Calculated properties

- ZnMnTeSe (space group R3m): r2SCAN+rVV10 vibrational free energy at 50 K 25 meV atom⁻¹, vibrational free energy at 100 K 19 meV atom⁻¹, vibrational free energy at 298 K -41 meV atom⁻¹, vibrational free energy at 600 K -194 meV atom⁻¹, vibrational free energy at 1000 K -457 meV atom⁻¹
- BaSi2O5 (space group C2/c): r2SCAN vibrational free energy at 50 K 88 meV atom⁻¹, vibrational free energy at 100 K 86 meV atom⁻¹, vibrational free energy at 200 K 76 meV atom⁻¹, vibrational free energy at 298 K 59 meV atom⁻¹, vibrational free energy at 600 K -23 meV atom⁻¹, vibrational free energy at 1000 K -183 meV atom⁻¹
- NaBeSb (space group P6₃/mmc): r2SCAN vibrational free energy at 50 K 40 meV atom⁻¹, vibrational free energy at 100 K 36 meV atom⁻¹, vibrational free energy at 200 K 17 meV atom⁻¹, vibrational free energy at 298 K -11 meV atom⁻¹, vibrational free energy at 600 K -139 meV atom⁻¹, vibrational free energy at 1000 K -367 meV atom⁻¹
- VPd₂ (space group Immm): r2SCAN vibrational free energy at 50 K 30 meV atom⁻¹, vibrational free energy at 100 K 27 meV atom⁻¹, vibrational free energy at 200 K 10 meV atom⁻¹, vibrational free energy at 298 K -19 meV atom⁻¹, vibrational free energy at 600 K -150 meV atom⁻¹, vibrational free energy at 1000 K -384 meV atom⁻¹
- NaInSi₂O₆ pyroxene: r2SCAN vibrational free energy at 50 K 85 meV atom⁻¹, vibrational free energy at 100 K 84 meV atom⁻¹, vibrational free energy at 200 K 76 meV atom⁻¹, vibrational free energy at 298 K 62 meV atom⁻¹, vibrational free energy at 600 K -13 meV atom⁻¹, vibrational free energy at 1000 K -165 meV atom⁻¹
- La₂MgO₂Se₂ (space group P4̄m2): r2SCAN vibrational free energy at 50 K 40 meV atom⁻¹, vibrational free energy at 100 K 36 meV atom⁻¹, vibrational free energy at 200 K 19 meV atom⁻¹, vibrational free energy at 298 K -7 meV atom⁻¹, vibrational free energy at 600 K -130 meV atom⁻¹, vibrational free energy at 1000 K -352 meV atom⁻¹
- Rb₂HgO₂ (space group I4/mmm): r2SCAN vibrational free energy at 50 K 32 meV atom⁻¹, vibrational free energy at 100 K 26 meV atom⁻¹, vibrational free energy at 200 K 0.0 meV atom⁻¹, vibrational free energy at 298 K -36 meV atom⁻¹, vibrational free energy at 600 K -188 meV atom⁻¹, vibrational free energy at 1000 K -447 meV atom⁻¹
- In₂S₃ (space group R3̄c): r2SCAN vibrational free energy at 50 K 34 meV atom⁻¹, vibrational free energy at 100 K 31 meV atom⁻¹, vibrational free energy at 200 K 13 meV atom⁻¹, vibrational free energy at 298 K -16 meV atom⁻¹, vibrational free energy at 600 K -145 meV atom⁻¹, vibrational free energy at 1000 K -375 meV atom⁻¹
- A15 V₃Pt (space group Pm3̄n): r2SCAN vibrational free energy at 50 K 36 meV atom⁻¹, vibrational free energy at 100 K 34 meV atom⁻¹, vibrational free energy at 200 K 19 meV atom⁻¹, vibrational free energy at 298 K -6 meV atom⁻¹, vibrational free energy at 600 K -126 meV atom⁻¹, vibrational free energy at 1000 K -343 meV atom⁻¹
- CoMnV₄O₁₂ (space group P1): r2SCAN+U vibrational free energy at 50 K 73 meV atom⁻¹, vibrational free energy at 100 K 71 meV atom⁻¹, vibrational free energy at 200 K 61 meV atom⁻¹, vibrational free energy at 298 K 44 meV atom⁻¹, vibrational free energy at 600 K -44 meV atom⁻¹, vibrational free energy at 1000 K -214 meV atom⁻¹
- Cu3Zn(OH)6Cl2 (space group R-3m): r2SCAN vibrational free energy at 50 K 141 meV atom⁻¹, vibrational free energy at 100 K 140 meV atom⁻¹, vibrational free energy at 200 K 131 meV atom⁻¹, vibrational free energy at 298 K 117 meV atom⁻¹, vibrational free energy at 600 K 42 meV atom⁻¹, vibrational free energy at 1000 K -104 meV atom⁻¹
- CdCrF6 (space group R-3): r2SCAN+U vibrational free energy at 50 K 53 meV atom⁻¹, vibrational free energy at 100 K 50 meV atom⁻¹, vibrational free energy at 200 K 36 meV atom⁻¹, vibrational free energy at 298 K 13 meV atom⁻¹, vibrational free energy at 600 K -94 meV atom⁻¹, vibrational free energy at 1000 K -293 meV atom⁻¹
- Co₅Ge (space group Cmmm): r2SCAN vibrational free energy at 50 K 36 meV atom⁻¹, vibrational free energy at 100 K 33 meV atom⁻¹, vibrational free energy at 200 K 19 meV atom⁻¹, vibrational free energy at 298 K -7 meV atom⁻¹, vibrational free energy at 600 K -127 meV atom⁻¹, vibrational free energy at 1000 K -344 meV atom⁻¹
- Mg₆GaO₈ (space group Fm3̄m): r2SCAN vibrational free energy at 50 K 69 meV atom⁻¹, vibrational free energy at 100 K 69 meV atom⁻¹, vibrational free energy at 200 K 64 meV atom⁻¹, vibrational free energy at 298 K 52 meV atom⁻¹, vibrational free energy at 600 K -21 meV atom⁻¹, vibrational free energy at 1000 K -173 meV atom⁻¹
- V₃Zn₂N (space group P4₁32): r2SCAN vibrational free energy at 50 K 54 meV atom⁻¹, vibrational free energy at 100 K 53 meV atom⁻¹, vibrational free energy at 200 K 43 meV atom⁻¹, vibrational free energy at 298 K 25 meV atom⁻¹, vibrational free energy at 600 K -70 meV atom⁻¹, vibrational free energy at 1000 K -253 meV atom⁻¹
- CoSb2O6 (space group P-31m): r2SCAN+U vibrational free energy at 50 K 73 meV atom⁻¹, vibrational free energy at 100 K 72 meV atom⁻¹, vibrational free energy at 200 K 64 meV atom⁻¹, vibrational free energy at 298 K 50 meV atom⁻¹, vibrational free energy at 600 K -29 meV atom⁻¹, vibrational free energy at 1000 K -188 meV atom⁻¹
- ZrCo₂Si₂ (space group I4/mmm): r2SCAN vibrational free energy at 50 K 52 meV atom⁻¹, vibrational free energy at 100 K 51 meV atom⁻¹, vibrational free energy at 200 K 41 meV atom⁻¹, vibrational free energy at 298 K 23 meV atom⁻¹, vibrational free energy at 600 K -73 meV atom⁻¹, vibrational free energy at 1000 K -258 meV atom⁻¹
- CaIrSn₂ (space group Cmcm): r2SCAN vibrational free energy at 50 K 24 meV atom⁻¹, vibrational free energy at 100 K 19 meV atom⁻¹, vibrational free energy at 200 K -4 meV atom⁻¹, vibrational free energy at 298 K -39 meV atom⁻¹, vibrational free energy at 600 K -189 meV atom⁻¹, vibrational free energy at 1000 K -448 meV atom⁻¹
- Si₂Te₃ (space group P3̄1m): r2SCAN+rVV10 vibrational free energy at 50 K 29 meV atom⁻¹, vibrational free energy at 100 K 23 meV atom⁻¹, vibrational free energy at 200 K 0.0 meV atom⁻¹, vibrational free energy at 298 K -34 meV atom⁻¹, vibrational free energy at 600 K -182 meV atom⁻¹, vibrational free energy at 1000 K -437 meV atom⁻¹
- Co3CuN (space group Pm-3m): r2SCAN vibrational free energy at 50 K 53 meV atom⁻¹, vibrational free energy at 100 K 51 meV atom⁻¹, vibrational free energy at 200 K 38 meV atom⁻¹, vibrational free energy at 298 K 17 meV atom⁻¹, vibrational free energy at 600 K -88 meV atom⁻¹, vibrational free energy at 1000 K -283 meV atom⁻¹
- (H₃O)Nd(SO₄)₂ (space group P2₁/c): r2SCAN+rVV10 vibrational free energy at 50 K 135 meV atom⁻¹, vibrational free energy at 100 K 134 meV atom⁻¹, vibrational free energy at 200 K 126 meV atom⁻¹, vibrational free energy at 298 K 113 meV atom⁻¹, vibrational free energy at 600 K 45 meV atom⁻¹, vibrational free energy at 1000 K -92 meV atom⁻¹
- TiSn₇O₁₆ (space group Immm): r2SCAN vibrational free energy at 50 K 71 meV atom⁻¹, vibrational free energy at 100 K 70 meV atom⁻¹, vibrational free energy at 200 K 63 meV atom⁻¹, vibrational free energy at 298 K 48 meV atom⁻¹, vibrational free energy at 600 K -31 meV atom⁻¹, vibrational free energy at 1000 K -191 meV atom⁻¹
- Fe2MoO4 (space group C2/m): r2SCAN+U vibrational free energy at 50 K 64 meV atom⁻¹, vibrational free energy at 100 K 63 meV atom⁻¹, vibrational free energy at 200 K 55 meV atom⁻¹, vibrational free energy at 298 K 40 meV atom⁻¹, vibrational free energy at 600 K -45 meV atom⁻¹, vibrational free energy at 1000 K -212 meV atom⁻¹
- K₃BiSe₃ (space group P2₁3): r2SCAN+rVV10 vibrational free energy at 50 K 18 meV atom⁻¹, vibrational free energy at 100 K 11 meV atom⁻¹, vibrational free energy at 200 K -18 meV atom⁻¹, vibrational free energy at 298 K -59 meV atom⁻¹, vibrational free energy at 600 K -229 meV atom⁻¹, vibrational free energy at 1000 K -515 meV atom⁻¹
- CuAlCr4Te8 (space group F-43m): r2SCAN+rVV10 vibrational free energy at 50 K 28 meV atom⁻¹, vibrational free energy at 100 K 23 meV atom⁻¹, vibrational free energy at 200 K 2 meV atom⁻¹, vibrational free energy at 298 K -31 meV atom⁻¹, vibrational free energy at 600 K -174 meV atom⁻¹, vibrational free energy at 1000 K -423 meV atom⁻¹
- BaNiF₅ (space group P2₁2₁2₁): r2SCAN+U vibrational free energy at 50 K 50 meV atom⁻¹, vibrational free energy at 100 K 48 meV atom⁻¹, vibrational free energy at 200 K 34 meV atom⁻¹, vibrational free energy at 298 K 12 meV atom⁻¹, vibrational free energy at 600 K -94 meV atom⁻¹, vibrational free energy at 1000 K -293 meV atom⁻¹
- Ba₃Mn₂ZrO₉ (space group P6₃/mmc): r2SCAN+U vibrational free energy at 50 K 60 meV atom⁻¹, vibrational free energy at 100 K 59 meV atom⁻¹, vibrational free energy at 200 K 48 meV atom⁻¹, vibrational free energy at 298 K 30 meV atom⁻¹, vibrational free energy at 600 K -63 meV atom⁻¹, vibrational free energy at 1000 K -242 meV atom⁻¹
- Sr₆Te₃Se₂S (space group C2/m): r2SCAN+rVV10 vibrational free energy at 50 K 20 meV atom⁻¹, vibrational free energy at 100 K 14 meV atom⁻¹, vibrational free energy at 200 K -12 meV atom⁻¹, vibrational free energy at 298 K -50 meV atom⁻¹, vibrational free energy at 600 K -210 meV atom⁻¹, vibrational free energy at 1000 K -483 meV atom⁻¹
- W3O8 (space group Pbam): r2SCAN+U vibrational free energy at 50 K 72 meV atom⁻¹, vibrational free energy at 100 K 70 meV atom⁻¹, vibrational free energy at 200 K 62 meV atom⁻¹, vibrational free energy at 298 K 47 meV atom⁻¹, vibrational free energy at 600 K -34 meV atom⁻¹, vibrational free energy at 1000 K -197 meV atom⁻¹
- Mg2Te3 (space group C2/c): r2SCAN+rVV10 vibrational free energy at 50 K 24 meV atom⁻¹, vibrational free energy at 100 K 17 meV atom⁻¹, vibrational free energy at 200 K -8 meV atom⁻¹, vibrational free energy at 298 K -45 meV atom⁻¹, vibrational free energy at 600 K -202 meV atom⁻¹, vibrational free energy at 1000 K -470 meV atom⁻¹
- BeSiSb₂ (space group I4̄2d): r2SCAN+rVV10 vibrational free energy at 50 K 48 meV atom⁻¹, vibrational free energy at 100 K 44 meV atom⁻¹, vibrational free energy at 200 K 29 meV atom⁻¹, vibrational free energy at 298 K 4 meV atom⁻¹, vibrational free energy at 600 K -110 meV atom⁻¹, vibrational free energy at 1000 K -319 meV atom⁻¹
- Gd₃NCl₆ (space group P1̄): r2SCAN vibrational free energy at 50 K 33 meV atom⁻¹, vibrational free energy at 100 K 28 meV atom⁻¹, vibrational free energy at 200 K 7 meV atom⁻¹, vibrational free energy at 298 K -24 meV atom⁻¹, vibrational free energy at 600 K -162 meV atom⁻¹, vibrational free energy at 1000 K -404 meV atom⁻¹